Simulation summary

We ran HSE06 + spin-orbit coupling on electron transport in Ba2S3 (I41md, #109) and found that its highest power factor over relaxation time (300 K) is 43 ×10¹⁰ W/(m K² s), its highest power factor over relaxation time (600 K) is 72 ×10¹⁰ W/(m K² s) and its highest power factor over relaxation time (900 K) is 91 ×10¹⁰ W/(m K² s).